{"formula": "MgTi2Mo", "sg": "P4/mmm", "xc": "PBEsol+DMFT", "electronic heat capacity coefficient γ [mJ/(mol K²)]": 10.052}
{"formula": "Pd6Au5Bi", "sg": "Immm", "xc": "r2SCAN", "energy above hull [meV/atom]": 0.0, "cohesive energy [eV/atom]": 3.82, "states at Fermi level [per eV per atom]": 0.30, "unenhanced Sommerfeld coefficient [mJ/(mol K²)]": 8.5, "density [g/cm³]": 15.11, "formation energy with spin-orbit coupling [eV/atom]": -0.141}
{"formula": "In3Zr3TiS8", "sg": "R-3m", "xc": "r2SCAN", "energy above hull [meV/atom]": 64, "cohesive energy [eV/atom]": 4.84, "states at Fermi level [per eV per atom]": 0.47, "unenhanced Sommerfeld coefficient [mJ/(mol K²)]": 16.5, "density [g/cm³]": 4.39}
{"formula": "Ti5Rh4Pd", "sg": "Pmmm", "xc": "r2SCAN", "energy above hull [meV/atom]": 22, "cohesive energy [eV/atom]": 5.67, "states at Fermi level [per eV per atom]": 0.95, "unenhanced Sommerfeld coefficient [mJ/(mol K²)]": 22.3, "density [g/cm³]": 8.43}
{"formula": "Cr5Ni5Rh2", "sg": "C2/m", "xc": "r2SCAN", "energy above hull [meV/atom]": 69, "cohesive energy [eV/atom]": 4.28, "states at Fermi level [per eV per atom]": 1.13, "unenhanced Sommerfeld coefficient [mJ/(mol K²)]": 32.0, "density [g/cm³]": 8.67}
{"formula": "Zr2AgZn2", "sg": "P4/mbm", "xc": "r2SCAN", "energy above hull [meV/atom]": 38, "cohesive energy [eV/atom]": 3.67, "states at Fermi level [per eV per atom]": 0.63, "unenhanced Sommerfeld coefficient [mJ/(mol K²)]": 7.45, "density [g/cm³]": 7.63}
{"formula": "CrP", "sg": "I41md", "case": "on the lattice of VP", "xc": "PBEsol+DMFT", "electronic heat capacity coefficient γ [mJ/(mol K²)]": 8.450}
{"formula": "Gd2Co12P7", "sg": "P-6", "xc": "r2SCAN", "energy above hull [meV/atom]": 0.0, "cohesive energy [eV/atom]": 4.92, "states at Fermi level [per eV per atom]": 0.33, "unenhanced Sommerfeld coefficient [mJ/(mol K²)]": 16.2, "density [g/cm³]": 8.19}
{"formula": "SrLa14Mg", "sg": "P4/mmm", "xc": "r2SCAN", "energy above hull [meV/atom]": 58, "cohesive energy [eV/atom]": 3.62, "states at Fermi level [per eV per atom]": 1.34, "unenhanced Sommerfeld coefficient [mJ/(mol K²)]": 50.6, "density [g/cm³]": 5.79}
{"formula": "FeRh5Ga6", "sg": "Immm", "xc": "r2SCAN", "energy above hull [meV/atom]": 43, "cohesive energy [eV/atom]": 4.67, "states at Fermi level [per eV per atom]": 0.21, "unenhanced Sommerfeld coefficient [mJ/(mol K²)]": 6.1, "density [g/cm³]": 10.28}
{"formula": "Ba5Mg18Si13", "sg": "P-62m", "xc": "r2SCAN", "energy above hull [meV/atom]": 3, "cohesive energy [eV/atom]": 3.16, "states at Fermi level [per eV per atom]": 0.11, "unenhanced Sommerfeld coefficient [mJ/(mol K²)]": 9.7, "density [g/cm³]": 3.02}
{"formula": "Eu2PdH4", "sg": "Pnma", "xc": "r2SCAN", "isochoric heat capacity (50 K) [J/(mol K)]": 45.5, "isochoric heat capacity (100 K) [J/(mol K)]": 68.6, "isochoric heat capacity (200 K) [J/(mol K)]": 98.0, "isochoric heat capacity (298 K) [J/(mol K)]": 117.6, "isochoric heat capacity (600 K) [J/(mol K)]": 148.4, "isochoric heat capacity (1000 K) [J/(mol K)]": 163.1}
{"formula": "amorphous Ti0.61Si0.39O2", "xc": "r²SCAN+rVV10", "remark": "a learned potential made the glass", "vibrational entropy at 300 K [k_B per atom]": 1.95, "zero-point energy [meV/atom]": 86.6}
{"formula": "Ti2NbPt3", "sg": "Imma", "xc": "PBEsol+DMFT", "electronic heat capacity coefficient γ [mJ/(mol K²)]": 17.082}
{"formula": "Sc2PtCuGa4", "sg": "Amm2", "xc": "r2SCAN", "energy above hull [meV/atom]": 10, "cohesive energy [eV/atom]": 4.36, "states at Fermi level [per eV per atom]": 0.29, "unenhanced Sommerfeld coefficient [mJ/(mol K²)]": 5.44, "density [g/cm³]": 7.97, "formation energy with spin-orbit coupling [eV/atom]": -0.738}
{"formula": "Co2PtNiN", "sg": "P4/mmm", "case": "at 10 GPa", "xc": "PBEsol+DMFT", "electronic heat capacity coefficient γ [mJ/(mol K²)]": 58.15}